{"formula": "ordered AgGa0.5Al0.5", "sg": "Pmm2", "xc": "DFT (r2SCAN)", "energy above hull [meV/atom]": 37, "cohesive energy [eV/atom]": 3.05, "states at Fermi level [per eV per atom]": 0.25, "unenhanced Sommerfeld coefficient [mJ/(mol K²)]": 1.16, "density [g/cm³]": 7.82}
{"formula": "Y6BiSb2Te3", "sg": "C2/m", "xc": "r2SCAN+rVV10", "energy above hull [meV/atom]": 3, "cohesive energy [eV/atom]": 4.95, "states at Fermi level [per eV per atom]": 0.39, "unenhanced Sommerfeld coefficient [mJ/(mol K²)]": 11.0, "density [g/cm³]": 6.41, "formation energy with spin-orbit coupling [eV/atom]": -1.465}
{"formula": "CoBe3", "sg": "I4/mmm", "xc": "r2SCAN+DMFT at 600 K with a fixed double counting", "magnetic ions' share of the states at the poorer edge of the gap by DMFT, taken as 0 if there is no gap or a wide band sets it [%]": 0.00, "electronic heat capacity coefficient by DMFT [mJ/(mol K²)]": 4.76}
{"formula": "Ca2Ag4In5", "sg": "Immm", "xc": "DFT (r2SCAN)", "energy above hull [meV/atom]": 67, "cohesive energy [eV/atom]": 2.79, "states at Fermi level [per eV per atom]": 0.34, "unenhanced Sommerfeld coefficient [mJ/(mol K²)]": 8.7, "density [g/cm³]": 7.10}